DFT results

Task: estimate the r²SCAN result for FeCo5Ge3(10-10) surface (P6_3/mcm) (remark: on the first side of (10−10), next to Co).
Answer: r2SCAN activation energy for CH4 dissociation from the gas phase 1.061 eV, EFS(CH4 dissociation, adjacent fragments, r²SCAN) 0.70 eV and DFT-r2SCAN transition-state energy for bond cleavage in CH4 1.06 eV